First-principles data

trigonal KLi5Nb6O12 [P-3m1] was studied in r2SCAN, where its total magnetic moment equals 0.00 μB/formula unit.
monoclinic BaZnIn [C2/m] was studied in r2SCAN, where its total magnetic moment equals 0.00 μB/formula unit.
Within r2SCAN+U, hexagonal KV3Si2O9 [P63/mmc] is found to have a total magnetic moment of 0.00 μB/formula unit.
Within HSE06, triclinic MgLa2FeSe5S [P1] (remark: another spin order may be lower) is found to have a total magnetic moment of 0.83 μB/formula unit.
Within r2SCAN+rVV10, Cd2Al3 [P-3m1] is found to have a total magnetic moment of 0.00 μB/formula unit.
trigonal TaNbSe2Cl2 [P3m1] was studied in r2SCAN+D4, where its total magnetic moment equals 0.00 μB/formula unit.
Within PBE0, B20 manganese silicide [P213] is found to have a total magnetic moment of 0.0 μB/formula unit.
ZnAl2GeN4 [I-42m] was studied in r2SCAN, where its total magnetic moment equals 0.00 μB/formula unit.
tetragonal LaNi2Sn2 [P4/nmm] was studied in r2SCAN, where its total magnetic moment equals 0.00 μB/formula unit.
Within r2SCANh, GaAl2P3 [P3m1] is found to have a total magnetic moment of 0.00 μB/formula unit.
In3SiCN3 [Pm] was studied in HSE06, where its total magnetic moment equals 0.00 μB/formula unit.
Fe2Pt2Al [C2/m] was studied in LDA (remark: another spin order may be lower), where its total magnetic moment equals 5.20 μB/formula unit.
orthorhombic GaAl2N3 [Cmc21] was studied in r2SCAN+rVV10, where its total magnetic moment equals 0.00 μB/formula unit.
Within r2SCAN, rhombohedral Na2Zn16Al [R3m] is found to have a total magnetic moment of 0.00 μB/formula unit.
RbZn2NpCl8 [R-3] was studied in r2SCAN+U, where its total magnetic moment equals 4.00 μB/formula unit.
CsPbF3 [P213] was studied in r2SCAN, where its total magnetic moment equals 0.00 μB/formula unit.
Within r2SCAN+rVV10, cubic Zn4Se3S [P-43m] is found to have a total magnetic moment of 0.00 μB/formula unit.
hexagonal Rb2PaTaSe6 [P63mc] was studied in r2SCAN+rVV10, where its total magnetic moment equals 0.00 μB/formula unit.
Within LDA, HfCo4Pt [F-43m] (remark: another spin order may be lower) is found to have a total magnetic moment of 5.57 μB/formula unit.
Within optB88-vdW, tetragonal Au2TiAl [P4/mmm] is found to have a total magnetic moment of 0.95 μB/formula unit.
Within AM05+SOC, hexagonal IrNi5 [P-62m] is found to have a total magnetic moment of 3.55 μB/formula unit.
Within r2SCAN+rVV10, KAlSbH [Pmn21] is found to have a total magnetic moment of 0.00 μB/formula unit.
orthorhombic Fe5Al [Cmmm] was studied in r2SCAN, where its total magnetic moment equals 12.56 μB/formula unit.
Within PBE, Gd2YO2 [I4/mmm] (remark: another spin order may be lower) is found to have a total magnetic moment of 14.41 μB/formula unit.